crystal; symmetry; functional; remark; result
ScO(OH)·H2O; P21; DFT (r2SCAN); -; "unit cell volume (Z = 2) 132.6 Å³; volume per atom 9.470 Å³"
Al₅SiTe₄; #87; PET-OMat-S (machine-learned potential); -; unit cell volume (20 atoms) 476.6 Å³
ScGaO3; R32; DFT-PBEsol; -; "unit cell volume (hexagonal axes) 320.4 Å³; number of atoms in the cell 30"
strontium zinc oxide (SrZnO₂); #62; PET-OMat-S (machine-learned potential); -; unit cell volume (16 atoms) 228.5 Å³
Ca2TeSe; P4/mmm; DFT (r2SCAN); -; "unit cell volume 108.9 Å³; number of atoms in the cell 4"
MnCo4Cd; F-43m; DFT (r2SCAN); -; "unit cell volume 311.0 Å³; number of formula units Z 4; volume per atom 12.96 Å³"
HfTaNbTiO8; Cmm2; PET-OMat-S (machine-learned potential); -; "unit cell volume 289.2 Å³; number of atoms in the cell 24"
AgCu; P4/mmm; N12; -; "unit cell volume (Z = 1) 28.93 Å³; volume per atom 14.47 Å³"
intermetallic Ti₆CrCo₅; #65; DFT (r2SCAN); -; "unit cell volume (24 atoms) 319.2 Å³; volume per atom 13.30 Å³"
zinc-blende aluminum arsenide; #216; DFT-PBEsol; -; "unit cell volume 182.7 Å³; number of atoms in the cell 8; volume per atom 22.83 Å³"
cadmium zinc selenide Cd₃ZnSe₄; #215; r2SCAN+rVV10; -; "unit cell volume 214.2 Å³; number of formula units Z 1"
intermetallic RuNi₃Co₂; #156; PET-OMat-S (machine-learned potential); -; "unit cell volume 68.78 Å³; number of atoms in the cell 6"
magnesium manganese telluride MgMnTe₂; #164; r2SCAN+rVV10; -; "unit cell volume (Z = 1) 101.2 Å³; volume per atom 25.29 Å³"
strontium ruthenium germanide SrRu₂Ge₂; #139; DFT (r2SCAN); -; "unit cell volume 192.8 Å³; number of atoms in the cell 10"
indium gallium sulfide InGaS₂; #31; DFT (r2SCAN); doubtful: it relaxed to a cell whose proportions differ from the given one's by over 8%; "unit cell volume 184.4 Å³; number of atoms in the cell 8"
intermetallic Hf₃TiFe₄; #123; DFT (r2SCAN); -; "unit cell volume (8 atoms) 117.8 Å³; volume per atom 14.73 Å³"